Calculated properties

ZnMnTiS4 [Imma, no. 74] by DFT-r2SCAN → mean Bader charge on zinc atoms 0.99 e, mean Bader charge on manganese atoms 1.32 e, mean Bader charge on titanium atoms 1.87 e, mean Bader charge on sulfur atoms -1.04 e